Calculated properties

geikielite (magnesium titanate) was studied in GGA-PBE, where its unit cell volume (hexagonal axes, Z = 6) equals 316.1 Å³. Within r²SCAN+D4, WMo<sub>2</sub>O<sub>9</sub> (Amm2, no. 38) is found to have a conventional cell volume (24 atoms) of 314.9 Å³. Within r²SCAN+rVV10, Bi3IrI2 (C2/m) is found to have a cell volume V of 776.9 Å³, a number of formula units Z of 4 and a volume per atom of 32.37 Å³. Cd<sub>2</sub>Zn<sub>2</sub>SeTe<sub>3</sub> (Cm, no. 8) was studied in PET-MAD-S 1.6 (machine-learned potential), where its unit-cell volume equals 481.6 Å³ and its number of formula units Z equals 2. Within r²SCAN, Sc<sub>17</sub>Ir<sub>6</sub>MoO<sub>36</sub> (P1, no. 1) is found to have a cell volume V (Z = 1) of 703.8 Å³ and a volume per atom of 11.73 Å³. Within GGA-PBE, FeF<sub>3</sub> (iron(III) fluoride) (Fd-3m, no. 227) is found to have a unit cell volume (Z = 16) of 1143 Å³ and a volume per atom of 17.86 Å³. Within GGA-PBEsol, AgInGeSe<sub>4</sub> (I-4, no. 82) is found to have a cell volume V of 355.8 Å³ and a number of formula units Z of 2. Nd<sub>2</sub>Ni<sub>12</sub>As<sub>7</sub> (P-6, no. 174) was studied in r²SCAN, where its unit cell volume (21 atoms) equals 291.9 Å³.